Simulation summary

Within DFT-r2SCAN, TiB (space group Pnma, No. 62) is found to have a resistivity at 300 K (a) of 25 μΩ cm, a resistivity at 300 K (b) of 9.7 μΩ cm and a resistivity at 300 K (c) of 22 μΩ cm. Measurements on TiB (Pnma) find a resistivity of 40 μΩ cm (rhombic).
Within DFT-r2SCAN, Ti2Rh (space group I4/mmm) is found to have a resistivity at 300 K (a) of 8.2 μΩ cm and a resistivity at 300 K (c) of 16 μΩ cm.
Within DFT-r2SCAN, In2Ca2Sr2N (space group I41/amd, No. 141) is found to have a resistivity at 300 K (a) of 46 μΩ cm and a resistivity at 300 K (c) of 130 μΩ cm.
IrCaSi3 (space group I4mm, No. 107) was studied in PBEsol + spin-orbit coupling, where its resistivity at 300 K (a) equals 35 μΩ cm and its resistivity at 300 K (c) equals 27 μΩ cm.
NiHo2Ge6 (space group Amm2, No. 38) was studied in DFT-r2SCAN, where its resistivity at 300 K (a) equals 35 μΩ cm, its resistivity at 300 K (b) equals 27 μΩ cm and its resistivity at 300 K (c) equals 100 μΩ cm.
Within PBEsol + spin-orbit coupling, AlZnIr2 (space group P4/mmm, No. 123) is found to have a resistivity at 300 K (a) of 4.1 μΩ cm and a resistivity at 300 K (c) of 5.0 μΩ cm.
ZrNiP2 (space group P4/nmm) was studied in DFT-r2SCAN, where its resistivity at 300 K (a) equals 20 μΩ cm and its resistivity at 300 K (c) equals 69 μΩ cm.
AlB2-type TiU2 was studied in PBEsol + spin-orbit coupling, where its resistivity at 300 K (a) equals 69 μΩ cm and its resistivity at 300 K (c) equals 61 μΩ cm.
Zn2Ag4Ca (space group I4/mmm, No. 139) was studied in DFT-r2SCAN, where its resistivity at 300 K (a) equals 13 μΩ cm and its resistivity at 300 K (c) equals 11 μΩ cm.
C14 ZrAl2 (space group P63/mmc) was studied in DFT-r2SCAN, where its resistivity at 300 K (a) equals 41 μΩ cm and its resistivity at 300 K (c) equals 28 μΩ cm.
Within DFT-r2SCAN, Nb (space group Cccm, No. 66) is found to have a resistivity at 300 K (a) of 31 μΩ cm, a resistivity at 300 K (b) of 30 μΩ cm and a resistivity at 300 K (c) of 62 μΩ cm. Measurements on Nb (Im-3m) find a resistivity of 12.5 μΩ cm (273.15 K, high purity) and a resistivity of 13 μΩ cm (291 K).
PtRhMg4Si2 (space group P-6m2, No. 187) was studied in PBEsol + spin-orbit coupling, where its resistivity at 300 K (a) equals 5.4 μΩ cm and its resistivity at 300 K (c) equals 200 μΩ cm.